crystal	symmetry	method	remark	result
hexagonal NbNiP2	P63/mmc	SevenNet-l3i5 (machine-learned potential)	-	unit-cell volume 113.2 Å³; number of atoms in the cell 8
Mg-Tschermak pyroxene (Al2MgO6Si)	-	r2SCAN meta-GGA	-	unit cell volume (Z = 8) 799.2 Å³
monoclinic BrCl3Ta	C2/m	r2SCAN+D3(BJ)	-	unit cell volume (Z = 4) 518.3 Å³
monoclinic Sb4Sr7	C2/m	r2SCAN meta-GGA	-	unit cell volume 856.2 Å³; number of formula units Z 2
CsRbF2	P4/mmm	DFT (PBEsol)	-	unit-cell volume 97.74 Å³; number of atoms in the cell 4
In2Al5As4Sb3	R3m	PET-OMat-S (machine-learned potential)	-	unit cell volume (hexagonal axes, 42 atoms) 1173 Å³
tetragonal Au2Hf	I4/mmm	DFT (PBE)	-	conventional cell volume (Z = 2) 113.1 Å³
cubic C6Ca	Pm-3m	DFT (PBEsol)	-	volume of the conventional unit cell (7 atoms) 60.42 Å³
orthorhombic AlNbO4	P21212	SevenNet-l3i5 (machine-learned potential)	-	cell volume 126.6 Å³; number of atoms in the cell 12
CuPbF6	P3	SevenNet-0 (machine-learned potential)	doubtful: it relaxed to a cell whose proportions differ from the given one's by over 8%	unit-cell volume 385.6 Å³; number of atoms in the cell 24; volume per atom 16.07 Å³
rhombohedral Ba3La4O9	R3	r2SCAN meta-GGA	-	cell volume (hexagonal axes) 949.9 Å³; number of formula units Z 3; volume per atom 19.79 Å³
YAP (AlO3Y)	-	r2SCAN meta-GGA	-	unit cell volume 203.6 Å³; number of formula units Z 4
ZrHfTi2Si4	Pmmm	r2SCAN meta-GGA	-	unit cell volume (8 atoms) 128.7 Å³
monoclinic AsB4P2Sb	Cm	DFT-LDA	-	cell volume V (Z = 2) 212.0 Å³; volume per atom 13.25 Å³
tetragonal O48SbSr16Ta7Y8	I4/m	r2SCAN meta-GGA	-	unit-cell volume 2261 Å³; number of atoms in the cell 160
orthorhombic Be2Ga2Nb3Si2	Immm	r2SCAN meta-GGA	-	cell volume (18 atoms) 255.2 Å³; volume per atom 14.18 Å³
ReMoO6	P4/mmm	DFT (PBEsol)	-	unit cell volume (Z = 1) 107.0 Å³
zinc-blende CdSe	F-43m	DFT-LDA	-	conventional cell volume (Z = 4) 221.9 Å³
cubic CoSb3	Im-3	SevenNet-0 (machine-learned potential)	-	conventional cell volume 761.1 Å³; number of formula units Z 8
trigonal PbSeTeZn	P3m1	DFT (PBEsol)	-	unit cell volume 131.4 Å³; number of atoms in the cell 4
cubic AlBa2O6Ta	Fm-3m	SevenNet-0 (machine-learned potential)	-	cell volume V (40 atoms) 523.6 Å³
orthorhombic Al2LuMn	Cmcm	r2SCAN meta-GGA	-	unit cell volume 293.0 Å³; number of atoms in the cell 16
NaNbO2	P-6m2	r2SCAN meta-GGA	-	unit-cell volume 43.80 Å³; number of formula units Z 1
monoclinic CuMnO4Sb	P2/m	r2SCAN+U	-	conventional cell volume 100.2 Å³; number of atoms in the cell 7